We ran DFT-r2SCAN on MgMnRhPt (F-43m) and found that its magnetic moment per atom is 1.14 μ_B/atom.

When KAmW2O8 (C2/m) is calculated with DFT-r2SCAN, the energy above the ground-state hull is 0.0 meV per atom, the cohesive energy E_c is 6.12 eV/atom, the density ρ is 7.76 g/cc and the E_form (SOC) is -2.642 eV/atom.

When cubic Ag(100) on a cubic MgSe(100) substrate is calculated with r²SCAN+rVV10 (remark: this method failed a lab check: work of separation), the ideal work of separation is 0.747 J/m².

We ran optB88-vdW on HfZrTiTe6 (P3m1) and found that its calculated energy gap is 0.00 eV.

When a-HfO2-Nb2O5-La2O3-TiO2 (molar ratio 60.8:13.9:12.7:12.7) is calculated with r²SCAN+rVV10 (remark: a learned potential made the glass), the harmonic phonon specific heat at 100 K is 0.144 J/g·K, the harmonic phonon specific heat at 150 K is 0.213 J/g·K, the harmonic phonon specific heat at 200 K is 0.267 J/g·K, the harmonic phonon specific heat at 250 K is 0.306 J/g·K, the harmonic phonon specific heat at 300 K is 0.335 J/g·K and the harmonic phonon specific heat at 400 K is 0.372 J/g·K.

When the Pt-Ni-Al compound PtNiAl2 (No. 225) is calculated with optB86b-vdW, the formation enthalpy is -0.82 eV/atom.

We ran DFT-r2SCAN on the Ba-In-Ga-Al compound Ba2InGa3Al4 (No. 115) and found that its orbital-resolved DOS at E_F for Ba 5d (eV⁻¹ per Ba atom) is 0.17, its orbital-resolved DOS at E_F for In 5s (eV⁻¹ per In atom) is 0.036, its orbital-resolved DOS at E_F for In 5p (eV⁻¹ per In atom) is 0.14, its orbital-resolved DOS at E_F for Ga 4s (eV⁻¹ per Ga atom) is 0.026, its orbital-resolved DOS at E_F for Ga 4p (eV⁻¹ per Ga atom) is 0.20 and its orbital-resolved DOS at E_F for Al 3p (eV⁻¹ per Al atom) is 0.15.

We ran DFT-PBEsol on Mg2Cu3Si (P63/mmc) and found that its formation enthalpy is -0.27 eV/atom.

When Ag4InP10 (R3m) is calculated with DFT-r2SCAN, the P 3p electron count per atom (filled states) is 3.5 and the centre of gravity of the occupied P 3p states with respect to the Fermi energy is -3.98 eV.

We ran DFT-r2SCAN on Al2STe2 (No. 109) (remark: doubtful) and found that its hole effective mass (harmonic mean over directions) is 0.376 mₑ.

When uranium platinum phosphide (UPtP2) (No. 129) is calculated with rMS-RPBEl, the DOS within ~0.2 eV of E_F is 1.133 states/eV per atom, the spin polarization near E_F is 55.48 % and the largest single-site spin moment (m_max) is 0.682 μB.

When CsFeMo2O8 (P-3) is calculated with r²SCAN+U, the shear modulus of elasticity is 16.5 GPa, the Young's modulus is 36.2 GPa, the Poisson's ratio is 0.10, the density ρ is 3.83 g/cc, the bulk modulus B is 14.9 GPa and the universal anisotropy index A^U is 2.1.

We ran r²SCAN with HSE06 band edges on a P_i center in ordered Ga0.5Al0.5P (No. 115) (remark: further charges may be stable) and found that its emission linewidth at 300 K for hole capture by the -1 charge state is 0.26 eV.

We ran DFT-r2SCAN on the Ru-Ir-Cu compound RuIr2Cu (No. 123) and found that its orbital-resolved DOS at E_F for Ru 4d (eV⁻¹ per Ru atom) is 0.93, its orbital-resolved DOS at E_F for Ir 5d (eV⁻¹ per Ir atom) is 0.91 and its orbital-resolved DOS at E_F for Cu 3d (eV⁻¹ per Cu atom) is 0.27.

We ran rev-vdW-DF2 on Sb6Te13 (No. 166) and found that its density ρ is 6.47 g/cc, its ΔE vs. competing phases is 31 meV per atom and its total density of states (TDOS) at E_F is 0.46 per eV per atom.

When thallium silver bismuth bromide (TlAgBiBr5) (No. 15) is calculated with r²SCAN+rVV10, the energy above the ground-state hull is 52 meV per atom, the cohesive energy E_c is 2.66 eV/atom, the density ρ is 5.77 g/cc and the E_form (SOC) is -0.653 eV/atom.

When the Zr-Rh-Al compound Zr3RhAl3 (No. 63) is calculated with DFT-r2SCAN, the main component V_zz of the EFG tensor at Rh is 6.98 ×10²¹ V/m² and the Rh-site field-gradient asymmetry parameter is 0.79.

When potassium sodium protactinium selenide (K4NaPa3Se8) (No. 166) is calculated with r²SCAN+rVV10, the centre of gravity of the occupied Se 4p states with respect to the Fermi energy is -3.42 eV.

We ran DFT-r2SCAN on scandium nickel ruthenium silicide (ScNiRuSi2) (No. 119) and found that its Ru-site field-gradient asymmetry parameter is 0.00, its magnitude of the Ru quadrupole coupling constant is 12.9 MHz, its highest Ru NQR frequency is 3.88 MHz, its main component V_zz of the EFG tensor at Si is -1.67 ×10²¹ V/m² and its Si-site field-gradient asymmetry parameter is 0.62.

We ran r²SCAN+U on RuCoAsO6 (No. 163) and found that its B_0 is 157 GPa.

We ran DFT-r2SCAN on La3Au3Zn8 (C2/m) and found that its colour parameter L* is 83, its CIELAB a* is -1, its yellowness (b*) is 2 and its CIELAB chroma C* is 2.

We ran DFT-r2SCAN on OsKTeO6 (No. 149) and found that its magnitude of m_s(Os) with SOC is 1.24 μB.

When lutetium aluminum oxide (LuAl3O6) (No. 45) is calculated with DFT-r2SCAN, the density ρ is 5.61 g/cc, the ΔE vs. competing phases is 102 meV per atom and the cohesive energy E_c is 6.59 eV/atom.

When an Al_Sn center in Cs2SnN6H12 (No. 147) is calculated with r²SCAN+rVV10 with HSE06 band edges, the (0/-) level relative to the valence band maximum is 2.39 eV and the (0/-) level's depth below the conduction band minimum is 1.86 eV.

When a Cd_Mg center in ordered Mg0.5Cd0.5Te (No. 26) (in the growth limit that most favours this defect) is calculated with r²SCAN+rVV10 with HSE06 band edges, the charge-state +2 formation energy (E_F at the VB maximum) is 0.76 eV, the charge-state 0 formation energy (E_F at the VB maximum) is 0.01 eV and the charge-state -1 formation energy (E_F at the VB maximum) is 3.22 eV.

When Cu4BiP10 (R3m) is calculated with DFT-r2SCAN, the P 3p electron count per atom (filled states) is 3.6 and the centre of gravity of the occupied P 3p states with respect to the Fermi energy is -5.01 eV.

When Th2Ta6O19 (P63/mcm) is calculated with DFT-HSE06, the calculated energy gap is 4.82 eV.

We ran DFT (LDA) on the Mg-In compound MgIn8 (No. 139) and found that its formation enthalpy is -0.02 eV/atom.

When Tm3B5O12 (No. 53) is calculated with DFT-r2SCAN (remark: 4f levels left out), the energy above the ground-state hull is 5 meV per atom and the density ρ is 6.92 g/cc.

When the Mg-Ga-Sn compound MgGaSn2 (No. 123) is calculated with DFT-r2SCAN, the shear modulus of elasticity is 8.2 GPa, the Young's modulus is 23.5 GPa, the Poisson's ratio is 0.42, the density ρ is 5.96 g/cc, the bulk modulus B is 50.7 GPa and the universal anisotropy index A^U is 1.5.

We ran r²SCAN+U on manganese hafnium fluoride (MnHfF6) (No. 148) (at a temperature of 300 K) and found that its 50% quantile of the κ_L-weighted phonon frequency distribution for a 100 nm grain size is 57 cm^-1 and its 90% quantile of the κ_L-weighted phonon frequency distribution for a 100 nm grain size is 215 cm^-1.

We ran DFT-PBEsol on silver lanthanum molybdate (LaAgMo2O8) (No. 82) (under an applied pressure of 20 GPa) and found that its lowest zone-centre optic mode frequency (negative when imaginary) is 62.95 cm^-1, its mean high-frequency relative permittivity is 6.580, its zero-frequency electronic refractive index (directional average) is 2.565 and its n_e − n_o is -0.097.